Computed values

Mo3Pt5 (Pbam) was studied in LDA (remark: doubtful: it includes the strain energy of another functional's geometry), where its energy difference ΔE with respect to the P4/mmm phase equals 99.72 meV atom⁻¹.